| compound | symmetry | theory | result |
|---|---|---|---|
| HfC2 | P6/mmm | GGA-PBE | density of states within about 0.2 eV of the Fermi energy 0.278 states/eV per atom; ⟨v_F⟩ 8.817 10⁵ m/s |
| Li2Fe4O7 | P21 | HSE06 hybrid DFT | theoretical E_g (direct) 3.49 eV; theoretical density 3.58 g/cm^3 |